Simulation summary

According to r2SCAN with HSE06 band edges, Al substituting for Mg (Al(Mg)) in BaMg3(CO3)4 [R32] (growth conditions giving the lowest defect formation energy) (remark: further charges may be stable) has a charge-state +1 formation energy (EF at the VB maximum) of -2.15 eV. At the r2SCAN with HSE06 band edges level, a missing O atom (v(O)) in Nb2MoO8 [P1] (under growth conditions most conducive to the defect, on the 1a site at (1.0, 0.55, 0.0)) (remark: further charges may be stable) shows a charge-state +2 formation energy (EF at the VB maximum) of -3.85 eV. At the r2SCAN with HSE06 band edges level, interstitial S (S(i)) in CdBeS2 [I-42d] (growth conditions giving the lowest defect formation energy) shows a charge-state +2 formation energy (EF at the VB maximum) of 1.15 eV, a charge-state +1 formation energy (EF at the VB maximum) of 1.45 eV, a charge-state 0 formation energy (EF at the VB maximum) of 2.19 eV and a charge-state -2 formation energy (EF at the VB maximum) of 8.56 eV. According to r2SCAN+rVV10 with HSE06 band edges, Cl substituting for S (Cl(S)) in Pt2SnS6 [C2/m] (most favourable growth environment for this defect, position 4i, (x, y, z) = (0.33, 0, 0.9)) (remark: further charges may be stable) has a charge-state +1 formation energy (EF at the VB maximum) of -0.35 eV, a charge-state 0 formation energy (EF at the VB maximum) of 0.95 eV and a charge-state -1 formation energy (EF at the VB maximum) of 2.89 eV. At the r2SCAN with HSE06 band edges level, Co substituting for Li (Co(Li)) in Li5TaO5 [C2/m] (most favourable growth environment for this defect, position 4i, (x, y, z) = (0.29, 0, 0.15)) shows a charge-state -2 formation energy (EF at the VB maximum) of 11.44 eV. At the r2SCAN with HSE06 band edges level, C substituting for S (C(S)) in zinc-blende ZnS (growth conditions giving the lowest defect formation energy) shows a charge-state +2 formation energy (EF at the VB maximum) of 3.64 eV, a charge-state +1 formation energy (EF at the VB maximum) of 4.01 eV, a charge-state 0 formation energy (EF at the VB maximum) of 4.46 eV and a charge-state -1 formation energy (EF at the VB maximum) of 5.45 eV. At the r2SCAN with HSE06 band edges level, Ge on Zr's site in K2ZrGe2O7 [C2/c] (in the growth that favours it most) (remark: further charges may be stable) shows a charge-state +2 formation energy (EF at the VB maximum) of -0.23 eV, a charge-state +1 formation energy (EF at the VB maximum) of -0.74 eV and a charge-state 0 formation energy (EF at the VB maximum) of 0.76 eV. At the r2SCAN with HSE06 band edges level, Ba on Rb's site in CsRb2CdH5 [I4/mcm] (in equilibrium with the phases into which the crystal would decompose) (remark: further charges may be stable) shows a charge-state +1 formation energy (EF at the VB maximum) of -1.60 eV and a charge-state -1 formation energy (EF at the VB maximum) of 5.02 eV.